Calculations on Y7Cu3Te12 [P1] with AMSET without the carriers' screening of phonons (r2SCAN's bands fitted to HSE06's, with spin-orbit coupling) yield a μn at 900 K from AMSET of 16 cm²/(V s), an n-type PF_max at 900 K calculated with AMSET of 14.6 μW/(cm K²), an AMSET thermopower at n = 10¹⁹ cm⁻³ and T = 900 K of -423 μV/K, a zT_max (n-type, 900 K, assumed κ_lat) of 0.86, a μe (AMSET, 900 K, second-best axis) of 18 cm²/(V s) and a Fröhlich scattering rate for electrons in the pristine material at 900 K of 203.0 per ps.

Calculations on 1T-germanium disulfide with AMSET without the carriers' screening of phonons (r2SCAN's bands fitted to HSE06's, with spin-orbit coupling) yield a μn at 900 K from AMSET of 19 cm²/(V s), an n-type PF_max at 900 K calculated with AMSET of 29.4 μW/(cm K²), an AMSET thermopower at n = 10¹⁹ cm⁻³ and T = 900 K of -474 μV/K, a zT_max (n-type, 900 K, assumed κ_lat) of 1.31, a μe (AMSET, 900 K, second-best axis) of 25 cm²/(V s) and a Fröhlich scattering rate for electrons in the pristine material at 900 K of 206.3 per ps.

Calculations on BaSrMgP2 [Cmc2_1, no. 36] (temperature: 900, bands: hse06, carriers: electrons, doping: 19) with AMSET without the carriers' screening of phonons (r2SCAN's bands fitted to HSE06's, with spin-orbit coupling) yield a μn at 900 K from AMSET of 14 cm²/(V s), a μe (AMSET, 900 K, second-best axis) of 7 cm²/(V s), a relative contribution of polar optical phonons to electron scattering in the pure crystal at 900 K of 96 %, a Fröhlich scattering rate for electrons in the pristine material at 900 K of 274.2 per ps, an electron drift mobility μ computed using AMSET at a carrier density of 10¹⁹ cm⁻³ and 900 K of 13 cm²/(V s) and an electrical conductivity at an electron concentration of 10¹⁹ cm⁻³ and 900 K (AMSET) of 21 S/cm.